With r²SCAN, we obtain for SrAl2Ge2 (P-3m1, No. 164) a specific heat c at room temperature of 0.409 J g⁻¹ K⁻¹.